First-principles data

Within PBEsol+DMFT, NiNbBaAs$_2$ (I$\bar{4}$m2) is found to have a linear specific heat coefficient γ of 12.145 mJ/(mol K²).